formula & space group & theory & formation enthalpy [eV atom⁻¹] \\
\hline
NiPt3Si8 & Pm-3m & DFT (PBEsol) & -0.48 \\
rhombohedral Sc$_3$Fe$_2$Co$_7$ & R$\bar{3}$m & DFT (r2SCAN) & -0.22 \\
monoclinic Rb$_2$ThSnS$_4$ & P2/m & DFT (PBEsol) & -1.40 \\
YTaS4 & C2/c & r2SCAN+rVV10 & -1.54 \\
monoclinic CsLuGeSe$_3$ & P2$_1$/m & r2SCAN+rVV10 & -1.41 \\
Ba2PdAmO6 & Fm-3m & DFT (r2SCAN) & -2.37 \\
hexagonal Pb$_2$Sc$_{14}$N$_{10}$S$_3$ & P$\bar{6}$m2 & DFT (r2SCAN) & -1.94 \\
tetragonal ordered Al$_{0.5}$In$_{0.5}$Sc & P4/mmm & DFT (r2SCAN) & -0.50 \\